Simulation summary

Formula & Space group & System & Method & Remark & Result \\
\hline
PdPtAuAl & P4mm & - & r2SCAN meta-GGA & - & n(Al 3p) per atom summed over filled states 2.2; occupied Al 3p band center relative to the Fermi level -4.86 eV \\
Rb3VBr6 & P21/c, #14 & - & r2SCAN+U+rVV10 & - & width of the fully spin-polarized energy window below the VBM 0.38 eV; opposite-spin conduction band edge above the CBM 1.23 eV \\
Ta2Cu3Ge & P63/mmc, #194 & - & r2SCAN meta-GGA & - & ω_p 3.47 eV; Fermi velocity v_F (rms) 2.83 ×10⁵ m/s; product of resistivity and mean free path 12.5 ×10⁻¹⁶ Ω m²; smallest principal plasma frequency 2.69 eV; maximum plasma frequency 4.64 eV; resistivity scaling figure of merit ρλ for the best axis 7.03 ×10⁻¹⁶ Ω m² \\
amorphous Al2O3-La2O3 (molar ratio 50:50) & - & - & r2SCAN with HSE06's shift & a learned potential made the glass & computed Tauc gap 5.557 eV; refractive index at a wavelength of 633 nm 1.903 \\
Gd2B4O9 & P-1 & - & r2SCAN and HSE06 & - & optical dielectric constant 3.36; ionic dielectric constant ε_ion 7.87; refractive index 1.83; birefringence magnitude 0.040; sub-bandgap reflectance 0.086; electronic polarizability 14.9 Å³ per formula unit \\
Li3TlTiS4 & P-43m, #215 & S self-interstitial (S_i) & HSE06 hybrid DFT & further charges may be stable & (+2/0) transition level above the valence band 0.63 eV; (+2/0) transition level below the conduction band 2.97 eV; (0/-2) transition level above the valence band 3.00 eV; (0/-2) transition level below the conduction band 0.61 eV \\
CaHfF6 & Fm-3m, #225 & - & r2SCAN meta-GGA & - & ∂E_g/∂p 38.1 meV/GPa; computed change in band gap per unit volumetric strain -2.36 eV; computed volume deformation potential of the minimum direct band gap -2.36 eV; bulk modulus of elasticity 62.1 GPa \\
orthorhombic YCrO3(100) with a cubic Au(111) overlayer & - & - & r2SCAN+rVV10 & - & closest atomic contact across the interface 2.33 angstrom; interface dipole barrier 0.822 eV \\